First-principles data

compound  space group  functional  result  lab value
2H-tin(IV) sulfide  P-3m1  G0W0@r²SCAN  electron energy at the onset of rapid impact ionization from G0W0 4.89 eV; one-shot GW band gap adopted for the impact-ionization rate calculation 2.59 eV; G0W0 onset energy for rapid impact ionization by hot holes 3.4 eV; G0W0 electron lifetime at 15 eV above the CBM 0.62 fs  band gap 2.3 eV (hexagonal)
hafnium carbodiimide (Hf(CN2)2)  Pbcn  G0W0@r²SCAN  electron energy at the onset of rapid impact ionization from G0W0 7.6 eV; one-shot GW band gap adopted for the impact-ionization rate calculation 4.65 eV; G0W0 electron lifetime at 15 eV above the CBM 1.22 fs  -
CdNa2GeO4  Pmn2_1  G0W0@r²SCAN  electron energy at the onset of rapid impact ionization from G0W0 11.3 eV; one-shot GW band gap adopted for the impact-ionization rate calculation 4.62 eV; G0W0 onset energy for rapid impact ionization by hot holes 17.1 eV; G0W0 electron lifetime at 15 eV above the CBM 2.45 fs  -